r2SCAN meta-GGA predicts that Hf2AsP (P63/mmc, No. 194) has a worst-axis ρ0λ of 44.8 ×10⁻¹⁶ Ω m².